First-principles data

r2SCAN+SOC run on CaAl2C2 [No. 164], electrons (remark: The undoped crystal's own electrons and holes change the coefficient by 10 μV/K or more up to 10¹⁸ per cm³ at 900 K, and the second set's often at heavier doping and lower temperature too. Those values hang on the gap, and on giving electrons and holes the same relaxation time. r2SCAN usually makes a gap too narrow. HSE06 gives these bands a gap of 1.59 eV) finished: Seebeck coefficient S at T = 900 K and doping concentration 1e+18 cm⁻³ = -631 μV K⁻¹, Seebeck coefficient S at T = 900 K and doping concentration 1e+19 cm⁻³ = -466 μV K⁻¹, Seebeck coefficient S at T = 900 K and doping concentration 1e+20 cm⁻³ = -271 μV K⁻¹, Seebeck coefficient S at T = 900 K and doping concentration 1e+21 cm⁻³ = -101 μV K⁻¹
r2SCAN with HSE06 band edges run on alpha-trisilicon tetranitride [No. 159], Mg incorporated on the Si sublattice, Wyckoff position 6c at (0.09, 0.83, 0.29) (remark: further charges may be stable) finished: unpaired electron count at charge -1 = 1, unpaired electron count at charge -2 = 0.00
r2SCAN run on NaCa2Ga2N2H [No. 139] finished: compression modulus = 66 GPa
r2SCAN run on tetragonal TaNi3, calculated at 600 K (remark: metallic, and in good metals electrons carry most of the heat; by r2SCAN, their part is 76 W/(m K) at 300 K; the lattice part leaves out scattering by electrons, so may be too high) finished: a-axis lattice thermal conductivity = 7.4 W m⁻¹ K⁻¹, lattice contribution to the b-axis thermal conductivity = 7.4 W m⁻¹ K⁻¹, phonon thermal conductivity parallel to c = 6.3 W m⁻¹ K⁻¹
r2SCAN run on K3NaMn2Cl9 [No. 164] finished: avg. spin mag. moment per Mn (own + induced) = 4.49 Bohr magnetons
r2SCAN run on RbLuBeF6 [No. 11], calculated at 600 K finished: phonon frequency below which 50% of the heat is carried for a grain size of 100 nm = 47 cm⁻¹, phonon frequency below which 90% of the heat is carried for a grain size of 100 nm = 272 cm⁻¹
r2SCAN+rVV10 run on BaTcO4Br [No. 12] finished: 4p orbital population per Br atom (occupied states) = 5.8, VBM-referenced center of mass of the occupied Br 4p partial DOS = -0.78 eV
r2SCAN run on Hf4NbC4 [No. 87] finished: net magnetic moment μ = 0.00 μ_B/atom
HSE06 run on Cd2Zn2Te3Se [C2] finished: optical permittivity ε_opt = 7.00, refractive index = 2.65, birefringence Δn = 0.026, normal-incidence reflectance below the band gap = 0.204, electronic polarizability volume = 37.7 Å³ per formula unit
r2SCAN+rVV10 run on BiSbS [No. 156] finished: volume per atom = 28.7 A^3/atom
r2SCAN+U run on MgMnP4O12 [No. 15], calculated at 600 K finished: a-axis lattice thermal conductivity = 1.1 W m⁻¹ K⁻¹, lattice contribution to the b-axis thermal conductivity = 1.4 W m⁻¹ K⁻¹, phonon thermal conductivity parallel to c = 1.2 W m⁻¹ K⁻¹
PBEsol run on HfNbFe [No. 74] (remark: without LO-TO splitting) finished: highest-frequency Γ mode without LO–TO splitting = 318 cm⁻¹
r2SCAN run on calcium titanium sulfide (CaTiS3) [No. 1] finished: mh at 10° to [100] = 1.4 m_e, hole effective mass at 18° from [011] = 1.9 m_e, hole effective mass at 12° from [01−1] = 3.0 m_e
PBEsol run on rock-salt titanium(III) nitride [No. 225] finished: heat of formation = -1.92 eV/atom; vs expt.: formation enthalpy = -338 kJ/mol (cubic, 298 K)
r2SCAN run on wurtzite aluminium nitride, Be incorporated on the Al sublattice neighboring Be incorporated on the Al sublattice (remark: the host may rearrange around Be_Al–Be_Al(+1)) finished: metastable transition level ε(1+/0) measured from the VBM = -0.02 eV
r2SCAN+rVV10 run on RbTl3U2Te6 [No. 12] finished: U-site μ_spin magnitude (incl. SOC) = 2.04 Bohr magnetons